compound  space group  case  functional  magnetic moment per atom [Bohr magnetons per atom]
iridium vanadium oxide Ir2VO7  Pna21  -  r²SCAN+rVV10  0.0
NbV2Ir3 intermetallic  P4/mmm  -  r2SCAN  0.3
YSc5Zn4  P4/mmm  -  r2SCAN  0.0
Ru2Rh3 intermetallic  C2/m  -  r2SCAN  0.0
manganese palladium silicide Mn3Pd12Si  P4/mmm  -  r2SCAN  0.9
V2ZrS4Te2  P-3m1  in the unit cell of Hf2ZrS4Te2  r²SCAN+rVV10  0.3
nickel copper silicide Ni2CuSi2  Cmcm  -  r2SCAN  0.0
calcium iron silicide CaFe2Si2  I4/mmm  -3% [001] uniaxial strain, lateral dimensions fixed  SOGGA11  0.0
UTe2Br6  P-1  -  r²SCAN+rVV10  0.0
Cr2TiS4  C2/m  -  r2SCAN  1.1
niobium nickel silicide Nb4NiSi  P4/mcc  -  r2SCAN  0.0
CsTi2Cl7  P2/c  -  r²SCAN+U+rVV10  0.0
YTiTaO6  P2/m  -  r²SCANh  0.0
VCoP  P-62m  -  r2SCAN  0.0
VMoPd3 intermetallic  C2/m  -  r2SCAN  0.0
NiVO4  Imma  -  r2SCAN  0.2
Li4CaP2  R-3m  -  r²SCANh  0.0
cesium copper oxide CsCuO  Cmcm  -  r2SCAN  0.0
CuMgP4O12  C2/c  -  r2SCAN  0.1
bismuth neptunium oxide BiNpO4  P4/mmm  -  r2SCAN  0.3
sodium gold cobalt oxide Na2AuCoO4  Cm  (100) biaxial strain, ε = +1.5%  OFR2  0.0
YSc2N3  P-3m1  -  HSE06  0.0
diiron silicide  P-3m1  (0001) biaxial strain, ε = +1%  LDA  0.6
VTeF2  P2/c  -  r²SCAN+U+rVV10  0.0